Calculated properties

With r2SCAN+rVV10 shifted to the HSE06 gap, we obtain for Sr4GeTeI2 (space group P2/m) a static index of refraction (electronic only) of 2.69, a high-frequency dielectric constant of 7.23, a n(589 nm) of 2.65, a birefringence in the long-wavelength limit of 0.190, an optical anisotropy Δn (589 nm) of 0.287 and a direct-transition absorption onset at α = 1 × 10⁴ cm⁻¹ of 0.61 eV.